Formula & Symmetry & Method & Conventional cell volume [Å³] & Number of atoms in the cell \\
\hline
cubic ScZrC & #216 & DFT-r2SCAN & 836.2 & 48 \\